DFT results

Crystal  Symmetry  Method  Remark  Result
Mg<sub>4</sub>ZnS<sub>2</sub>Te<sub>3</sub>  R3m, no. 160  PET-MAD-S 1.6 (machine-learned potential)  -  conventional cell volume (hexagonal axes) 838.1 Å³; number of atoms in the cell 30
Hf<sub>3</sub>TiO<sub>8</sub>  Immm, no. 71  PBE  -  cell volume 289.7 Å³; number of atoms in the cell 24
Hf<sub>3</sub>Te<sub>2</sub>Se  R32, no. 155  M06-SX  -  unit cell volume (hexagonal axes) 389.0 Å³; number of formula units Z 3
Pd6GeSb  P4/mmm  r²SCAN  -  cell volume 124.2 Å³; number of atoms in the cell 8
CdZnS2  P3m1  PBE+D3(BJ)  -  cell volume 89.62 Å³; number of formula units Z 1; volume per atom 22.40 Å³
Sb<sub>2</sub>Se<sub>2</sub>Te  R-3m, no. 166  optB88-vdW  -  unit cell volume (hexagonal axes) 442.5 Å³; number of atoms in the cell 15
GeHgS<sub>2</sub>  P3m1, no. 156  PET-OMat-S (machine-learned potential)  -  unit cell volume 105.2 Å³; number of formula units Z 1; volume per atom 26.29 Å³
gallium sesquitelluride  Cc, no. 9  PBE  -  unit-cell volume 657.9 Å³; number of atoms in the cell 20
Zr6AlO  R-3  BEEF-vdW  -  unit cell volume (hexagonal axes) 478.6 Å³; number of formula units Z 3
Cs<sub>2</sub>Ga<sub>2</sub>As<sub>2</sub>O  C2/m, no. 12  revPBE0  -  cell volume V 390.2 Å³; number of formula units Z 2
FePb<sub>2</sub>  P4<sub>2</sub>/mnm, no. 136  r²SCAN  not the ground state  unit cell volume (Z = 2) 159.6 Å³
ilmenite-type magnesium metasilicate  -  rigid-ion Morse (force field)  -  unit cell volume (hexagonal axes) 277.7 Å³; number of atoms in the cell 30
NiGaCrO4  Imma  r2SCAN+U  -  unit cell volume (28 atoms) 283.1 Å³
K<sub>5</sub>CuSb<sub>2</sub>  R-3m, no. 166  r²SCAN  -  conventional cell volume (hexagonal axes) 858.7 Å³; number of atoms in the cell 24; volume per atom 35.78 Å³
Y<sub>2</sub>PtTe  R3m, no. 160  HSE12  -  cell volume (hexagonal axes) 327.5 Å³; number of atoms in the cell 12
WPt2  Immm  BLYP  -  unit cell volume (Z = 2) 97.62 Å³; volume per atom 16.27 Å³
sphalerite-type cadmium(II) telluride  -  LDA  -  cell volume V 265.3 Å³; number of atoms in the cell 8
MgZr(BO<sub>3</sub>)<sub>2</sub>  R-3, no. 148  r²SCAN  -  unit cell volume (hexagonal axes, Z = 3) 296.7 Å³; volume per atom 9.890 Å³
CsPaSe<sub>3</sub>  P6<sub>3</sub>/mmc, no. 194  HSEsol  -  cell volume (Z = 6) 1017 Å³; volume per atom 33.91 Å³
Al<sub>5</sub>P<sub>2</sub>As<sub>2</sub>Sb  I-4m2, no. 119  SOGGA  -  unit cell volume 457.4 Å³; number of formula units Z 2; volume per atom 22.87 Å³
samarium sesquioxide  R-3c, no. 167  HSE06  -  conventional cell volume (hexagonal axes, 30 atoms) 474.3 Å³; volume per atom 15.81 Å³
LuZnGa<sub>2</sub>  P4/mmm, no. 123  mBEEF  -  volume of the conventional unit cell 71.15 Å³; number of atoms in the cell 4
TaAlSeCl<sub>4</sub>  C2, no. 5  r2SCAN+SOC  -  unit cell volume 420.1 Å³; number of atoms in the cell 14; volume per atom 30.01 Å³
CdHgZn3Se5  Imm2  PBEsol  -  unit cell volume 493.1 Å³; number of formula units Z 2; volume per atom 24.66 Å³
ZrWTa<sub>2</sub>C<sub>4</sub>  P-1, no. 2  MACE-MPA-0 (machine-learned potential)  -  unit cell volume 91.25 Å³; number of atoms in the cell 8
GeSiS<sub>3</sub>O  P1, no. 1  r²SCAN  -  cell volume V 128.5 Å³; number of atoms in the cell 6; volume per atom 21.42 Å³
Cr<sub>5</sub>C<sub>2</sub>Se  P2<sub>1</sub>, no. 4  r²SCAN  -  conventional cell volume (64 atoms) 821.1 Å³; volume per atom 12.83 Å³
SnC<sub>5</sub>Si<sub>2</sub>  P3m1, no. 156  GFN1-xTB (tight binding)  -  volume of the unit cell 85.24 Å³; number of atoms in the cell 8; volume per atom 10.65 Å³
Pt<sub>2</sub>InBi  P-6m2, no. 187  r²SCAN  -  volume of the conventional unit cell 86.20 Å³; number of atoms in the cell 4; volume per atom 21.55 Å³
Mg<sub>2</sub>Cd<sub>3</sub>S<sub>5</sub>  R-3m, no. 166  r²SCAN  -  volume of the conventional unit cell (hexagonal axes) 578.0 Å³; number of formula units Z 3; volume per atom 19.27 Å³
Th<sub>4</sub>BC<sub>3</sub>  Pm-3m, no. 221  r²SCAN  -  unit cell volume (Z = 1) 156.8 Å³; volume per atom 19.60 Å³
Mg4SSeTe2  #39  LDA  -  unit cell volume 903.8 Å³; number of formula units Z 4